Simulation summary

Sc2TiSnC (P4/mmm) by r2SCAN meta-GGA -> perceptual lightness L* 73, a* (CIELAB colour) 2, CIELAB b* (+ yellow, − blue) -2, chroma C* 2
SnNiBa (Pnma) by r2SCAN meta-GGA -> perceptual lightness L* 70, a* (CIELAB colour) 1, CIELAB b* (+ yellow, − blue) 5, chroma C* 6
Au3Pd4Mg (I4/mmm) by r2SCAN meta-GGA -> perceptual lightness L* 80, a* (CIELAB colour) 2, CIELAB b* (+ yellow, − blue) 3, chroma C* 4
AgY2 (Pnma) by r2SCAN meta-GGA -> perceptual lightness L* 77, a* (CIELAB colour) 1, CIELAB b* (+ yellow, − blue) 8, chroma C* 8